CaMn3(P2O7)2 (P2_1/c, #14) / r²SCAN+U / Bader volume averaged over Ca sites 12.9 Å3 / Bader volume averaged over Mn sites 10.1 Å3 / Bader volume averaged over P sites 2.8 Å3 / Bader volume averaged over O sites 14.8 Å3
YAu2Al2 (P4/nmm, #129) / r2SCAN / Bader partial charge averaged over Y sites 1.77 e / Bader partial charge averaged over Au sites -2.58 e / Bader partial charge averaged over Al sites 1.69 e
Ag2In5 (I4/mmm, #139) / r2SCAN / unscreened free-carrier plasma energy ħω_p 8.05 eV / lowest principal unscreened plasma frequency 7.09 eV / lowest plasmon energy ħω_pl 10.59 eV / −ε1/ε2 at 633 nm 2.5 / solar-weighted absorptance of an optically thick sample 11 % / visible transmittance T_vis at a film thickness of 10 nm 16 %
CaMgAu5 (I-4m2, #119) / PBEsol + spin-orbit coupling / TCR at room temperature 0.34 % per K / 77 K resistivity 3.8 μΩ cm / 300 K resistivity of a 8 nm line along the most conductive of the three axes 33 μΩ cm / current-weighted carrier mean free path ℓ (300 K) 10 nm / τ_Drude (300 K) 13 fs / electron thermal conductivity ke at room temperature (WF law) 41 W/(m K)
MnCu5Ga2 (P4/mmm) / r2SCAN / Cu–Cu nearest-neighbor distance 2.51 Å / NN Cu–Ga separation 2.51 Å / NN Mn–Cu separation 2.56 Å
Sc3Mg3PtSi2 (P-62m, #189) / r2SCAN / free-carrier plasma frequency 2.52 eV / rms Fermi velocity ⟨v_F²⟩^(1/2) 4.13 ×10⁵ m/s / product of electrical resistivity ρ and carrier mean free path λ 35.7 ×10⁻¹⁶ Ω m² / minimum plasma frequency 1.74 eV / maximum plasma frequency 3.61 eV / ρλ product along the best axis 19.5 ×10⁻¹⁶ Ω m²
Cs2Tl8Al10HfGe9O40 (P-4, #81) / HSE06 / computed Eg 4.78 eV
MoSi (P4/nmm), (103) surface / r2SCAN / surface formation energy 2.60 J m-2
Mg2HfO4 (110) (P4_122, #91) / r²SCAN+rVV10 / surface formation energy 1.52 J m-2
Ca3Al2(SeO3)6 (R-3c, #167) / r2SCAN / energy offset between the first and second valence bands 0.00 eV
Mg3(BO3)F3 (P63/m), self-trapped electron / r2SCAN / EST 1.31 eV / level depth from the CBM (E_CBM − E) 4.18 eV / lattice deformation energy 2.87 eV / hopping barrier 1.15 eV
SrAg2SiF8 (P2/m, #10) / r2SCAN / compression modulus 49 GPa